{"compound": "ordered Sn0.5Si0.5As", "space_group": "I-42d, tetragonal", "method": "SCAN", "cell volume V (16 atoms) [Å³]": 387.7}
{"compound": "EuRh3B2", "space_group": "P6/mmm", "method": "r2SCAN", "unit cell volume (6 atoms) [Å³]": 79.80}
{"compound": "B2 Ce1 Ir3", "space_group": "P6/mmm, hexagonal", "method": "r2SCAN", "conventional cell volume [Å³]": 81.54, "number of atoms in the cell": 6}
{"compound": "Pd1 Se3 Te3 Ti2", "space_group": "R3, rhombohedral", "method": "r2SCAN+rVV10", "unit cell volume (hexagonal axes, Z = 3) [Å³]": 671.1, "volume per atom [Å³]": 24.86}
{"compound": "Ca3 O8 Sr1 V2", "space_group": "Amm2, orthorhombic", "method": "PBEsol", "cell volume [Å³]": 336.0, "number of formula units Z": 2}
{"compound": "CrB-type VB", "method": "r2SCAN", "unit cell volume (Z = 4) [Å³]": 71.73, "volume per atom [Å³]": 8.967}
{"compound": "Na2CrO4", "space_group": "Cmcm", "method": "PET-OMAD-S (machine-learned potential)", "unit cell volume (Z = 4) [Å³]": 385.4}
{"compound": "Ga3 N5 W1", "space_group": "P21, monoclinic", "method": "r2SCAN", "cell volume (Z = 8) [Å³]": 932.4}
{"compound": "Hg3ZnSe2Te2", "space_group": "Amm2", "method": "OFR2", "unit cell volume [Å³]": 480.6, "number of atoms in the cell": 16}
{"compound": "WC-type MoN", "method": "r2SCAN", "cell volume (Z = 1) [Å³]": 20.15}
{"compound": "Li2 Mn6 Na3 P6", "space_group": "Cmm2, orthorhombic", "method": "r2SCAN", "unit cell volume [Å³]": 628.0, "number of atoms in the cell": 34}
{"compound": "As1 In3 Se4 Zn1", "space_group": "P1, triclinic", "method": "r2SCAN", "volume of the conventional unit cell [Å³]": 251.8, "number of atoms in the cell": 9, "volume per atom [Å³]": 27.98}
{"compound": "Ge3 Li3 Mg2 Pd3", "space_group": "P3m1, trigonal", "method": "PBEsol", "unit cell volume (Z = 1) [Å³]": 167.5}
{"compound": "Cs1 I2 N6 Rb3", "space_group": "P4, tetragonal", "method": "rMS-RPBEl", "cell volume [Å³]": 388.7, "number of atoms in the cell": 12}
{"compound": "Nb1 O8 Ta1 Y2", "space_group": "C2, monoclinic", "method": "PBE", "cell volume V [Å³]": 299.3, "number of formula units Z": 2}
{"compound": "B6 K1", "space_group": "Pm-3m, cubic", "method": "RPBE", "unit cell volume (7 atoms) [Å³]": 77.21}
{"compound": "Mg2 O4 Tc1", "space_group": "Imm2, orthorhombic", "method": "PBE", "volume of the conventional unit cell (Z = 4) [Å³]": 310.5, "volume per atom [Å³]": 11.09}
{"compound": "Au1 Na3 O4 V2", "space_group": "P-3m1, trigonal", "method": "PBE", "unit-cell volume [Å³]": 123.0, "number of atoms in the cell": 10, "volume per atom [Å³]": 12.30}
{"compound": "C1 Ge2 Si3", "space_group": "P3m1, trigonal", "method": "r2SCAN", "unit cell volume [Å³]": 104.8, "number of formula units Z": 1}
{"compound": "C4 Cr1 Hf1 V2", "space_group": "R3m, rhombohedral", "method": "PBEsol", "conventional cell volume (hexagonal axes) [Å³]": 226.8, "number of atoms in the cell": 24, "volume per atom [Å³]": 9.450}
{"compound": "Si2Se3", "space_group": "P-31m", "method": "r2SCAN+rVV10", "unit-cell volume (Z = 2) [Å³]": 224.4}
{"compound": "Ga1 N8 Sc1 Y6", "space_group": "P2/m, monoclinic", "method": "MACE-MPA-0 (machine-learned potential)", "cell volume V [Å³]": 221.3, "number of atoms in the cell": 16}
{"compound": "ordered Hf2.5Ti1.5Ta3", "space_group": "Pm, monoclinic", "method": "r2SCAN", "volume of the conventional unit cell [Å³]": 270.5, "number of atoms in the cell": 14}
{"compound": "CaLaAgSe2S", "space_group": "Cmcm", "method": "r2SCAN", "unit cell volume (24 atoms) [Å³]": 577.2}
{"compound": "Co4 Ge1 Mn2 Sb1", "space_group": "R-3m, rhombohedral", "method": "PET-OMat-S (machine-learned potential)", "unit cell volume (hexagonal axes) [Å³]": 304.6, "number of atoms in the cell": 24}
{"compound": "Cu3 In1", "space_group": "Fm-3m, cubic", "method": "mBEEF", "unit-cell volume (Z = 4) [Å³]": 220.4}
{"compound": "Li2 O5 Pb2", "space_group": "P21/m, monoclinic", "method": "PBE", "volume of the conventional unit cell (Z = 2) [Å³]": 250.6}
{"compound": "Hg1 Mg1 S4 Zn2", "space_group": "R3m, rhombohedral", "method": "PBEsol", "conventional cell volume (hexagonal axes) [Å³]": 515.5, "number of formula units Z": 3}
{"compound": "Si2 Sn1", "space_group": "P6/mmm, hexagonal", "method": "PET-MAD-S 1.6 (machine-learned potential)", "remark": "doubtful: it relaxed to a cell whose proportions differ from the given one's by over 8%", "unit cell volume [Å³]": 61.21, "number of atoms in the cell": 3}
{"compound": "Cu2 Na2 O4 Zr1", "space_group": "C2/m, monoclinic", "method": "SevenNet-0 (machine-learned potential)", "unit cell volume [Å³]": 242.6, "number of formula units Z": 2, "volume per atom [Å³]": 13.48}
{"compound": "Ag1 Pt5", "space_group": "Cmmm, orthorhombic", "method": "PET-OMAD-S (machine-learned potential)", "unit cell volume (Z = 2) [Å³]": 182.0}
{"compound": "fluorite-type UN2", "method": "r2SCAN", "unit cell volume [Å³]": 145.9, "number of atoms in the cell": 12}